Calculated properties

Immm Nb3B4(001) on R-3m NaYS2(0001) was studied in r2SCAN+rVV10, where its minimum atom–atom distance between film and substrate equals 2.55 Å and its interfacial dipole energy equals 3.02 eV.
NbSiO4 (No. 1) was studied in r2SCAN+rVV10, where its crystal density equals 3.80 g/cm³, its formation energy ΔEcp relative to the most competing phases equals 48 meV per atom, its E_coh per atom equals 6.73 eV atom⁻¹ and its D(EF) equals 0.05 per eV per atom.
Within DFT-r2SCAN, VPt8 (No. 139) (temperature: 600 K) (remark: metallic, and in good metals electrons carry most of the heat; the lattice part leaves out scattering by electrons, so may be too high) is found to have a lattice thermal conductivity of 2.1 W/(m K), a κ_lat without phonon-isotope scattering of 2.1 W/(m K), a phonon thermal conductivity κph in grains of size 100 nm of 1.9 W/(m K), a lattice contribution to the thermal diffusivity of 0.78 mm²/s, a volumetric specific heat at constant volume of 2.74 MJ/(m³ K) and a specific-heat-weighted anharmonic phonon linewidth in percent of frequency of 3.6.
Within HSE06 + spin-orbit coupling, mobile holes (h⁺) in MgCdGe2P4 (No. 82) is found to have a peak thermoelectric power factor per relaxation time at 300 K for a thermopower magnitude of 100 μV/K or more of 12 ×10¹⁰ W/(m K² s).